{"formula": "ZrAuInCl6", "sg": "P3m1, No. 156", "xc": "r2SCAN", "unit cell volume [Å³]": 298.1, "number of formula units Z": 1}
{"formula": "RuCuKF7", "sg": "C2/c, No. 15", "xc": "r2SCAN", "unit cell volume [Å³]": 594.8, "number of atoms in the cell": 40}
{"formula": "Li2CuAs", "sg": "Cmcm", "xc": "r2SCAN+rVV10", "unit cell volume (Z = 4) [Å³]": 248.5}
{"formula": "AlCu", "sg": "P63/mmc, No. 194", "xc": "r2SCAN", "unit cell volume (Z = 2) [Å³]": 61.88}
{"formula": "ordered HfTe0.5Se1.5", "sg": "Pm, No. 6", "xc": "r2SCAN", "unit cell volume [Å³]": 170.0, "number of atoms in the cell": 6}
{"formula": "CuNiTh", "sg": "P6/mmm, No. 191", "xc": "r2SCAN", "unit cell volume [Å³]": 112.6, "number of formula units Z": 2}
{"formula": "Zr2SrBaO6", "sg": "I-42m, No. 121", "xc": "SevenNet-0 (machine-learned potential)", "unit cell volume [Å³]": 297.6, "number of formula units Z": 2}
{"formula": "ScTi3Pd12", "sg": "Im-3m", "xc": "r2SCAN", "unit cell volume [Å³]": 478.4, "number of formula units Z": 2, "volume per atom [Å³]": 14.95}
{"formula": "CuRhY2", "sg": "Amm2, No. 38", "xc": "r2SCAN", "unit cell volume (8 atoms) [Å³]": 170.7}
{"formula": "SmPtGe", "sg": "Pnma", "xc": "r2SCAN", "unit cell volume (12 atoms) [Å³]": 241.9}
{"formula": "Sn4PtIr3Mn4", "sg": "P-43m, No. 215", "xc": "TM", "remark": "not the ground state", "unit cell volume (12 atoms) [Å³]": 227.2}
{"formula": "Mn2SrBa2O7", "sg": "I4/mmm, No. 139", "xc": "PBE+U", "unit cell volume (24 atoms) [Å³]": 331.2, "volume per atom [Å³]": 13.80}